PBEsol predicts that KAg$_{2}$TlSe$_{2}$ (P$\bar{3}$m1, trigonal) has a volume of 26 Å³ per atom.